Q: What does r²SCAN give for ZnAg2Sr [Cmcm]?
A: The ⟨V_Bader⟩(Sr) is 20.6 Å3, the ⟨V_Bader⟩(Ag) is 27.4 Å3 and the ⟨V_Bader⟩(Zn) is 19.3 Å3.